Simulation summary

## B2 FeRh [Pm-3m]
WC results
net moment: 4.18 μB/formula unit

## Hf$_{2}$NbMn$_{3}$ intermetallic [P4/mmm, No. 123]
BEEF-vdW results
remark: another spin order may be lower
magnetic moment: 1.10 μB per formula unit

## chromium technetium fluoride (CrTcF$_{6}$) [R$\bar{3}$, No. 148]
r²SCAN+U results
magnetic moment: 1.00 μB/formula unit

## beta-zirconium monosilicide [Cmcm, No. 63]
r2SCAN results
magnetic moment: 0.00 μB per formula unit